hexagonal Gd2O2S was studied in PBEsol, where its conventional cell volume equals 83.25 Å³ and its number of atoms in the cell equals 5.
Within PET-OMat-S (machine-learned potential), rhombohedral Li2GeWSe6 (R3) is found to have a conventional cell volume (hexagonal axes, Z = 3) of 699.9 Å³ and a volume per atom of 23.33 Å³.
Within GFN1-xTB (tight binding), hexagonal SnGe (P-6m2) is found to have a conventional cell volume of 113.4 Å³ and a number of atoms in the cell of 4.
Within SevenNet-0 (machine-learned potential), LaPd2As2 (I4/mmm) is found to have a conventional cell volume of 199.7 Å³ and a number of atoms in the cell of 10.
ZrTa2C2 (Immm) was studied in HSEsol, where its conventional cell volume equals 136.2 Å³ and its number of formula units Z equals 2.
Within r2SCAN+D3(BJ), cubic TiVRhGa (F-43m) is found to have a conventional cell volume (Z = 4) of 226.6 Å³.
orthorhombic In3P2SBr (Pmn21) was studied in r2SCAN+rVV10, where its conventional cell volume equals 382.3 Å³ and its number of atoms in the cell equals 14.
triclinic Ca3Al2Ir2O12 (P1) was studied in r2SCAN+rVV10, where its conventional cell volume (19 atoms) equals 207.9 Å³.